DFT results

| Compound | Symmetry | Functional | Result |
|---|---|---|---|
| Mo$_8$Co$_5$Ir$_3$ | Fmm2 | r2SCAN | unit cell volume (64 atoms) 867.2 Å³ |
| GeSb$_2$S$_4$ | I$\bar{4}$m2 | optB88-vdW | cell volume V (14 atoms) 341.4 Å³ |
| BeHCl | P2$_1$/c | r2SCAN+rVV10 | volume of the conventional unit cell (Z = 4) 174.2 Å³; volume per atom 14.52 Å³ |
| LiAc$_2$FeO$_6$ | Fm$\bar{3}$m | r2SCAN+U | unit cell volume (Z = 4) 474.0 Å³ |
| Cd2ZnS3 | I-4m2 | PW91 | unit cell volume 289.8 Å³; number of formula units Z 2 |
| rock-salt HfC | Fm-3m | PBE | volume of the conventional unit cell 100.8 Å³; number of atoms in the cell 8 |
| Mg$_6$In$_2$N | P4/mmm | r2SCAN | unit cell volume 171.9 Å³; number of formula units Z 1 |
| ZnGeF$_6$ | R3 | HSE06 | unit cell volume (hexagonal axes, 48 atoms) 569.8 Å³ |
| In | Pm-3m | LDA | cell volume (1 atom) 26.45 Å³; volume per atom 26.45 Å³ |
| LaAg$_5$ | P6/mmm | PBEsol | volume of the unit cell (Z = 1) 122.5 Å³; volume per atom 20.42 Å³ |
| PbGe$_3$ | R$\bar{3}$m | PBEsol | unit-cell volume (hexagonal axes, Z = 6) 650.2 Å³; volume per atom 27.09 Å³ |
| Ta$_3$Ti$_3$In$_2$ | I4mm | HSE06 | volume of the unit cell (Z = 2) 293.9 Å³ |